Computed values

ordered SnTe₀.₂₅Se₀.₇₅ [Pm, monoclinic] / r²SCAN+rVV10 / elastic stiffness constant C46 19.0 GPa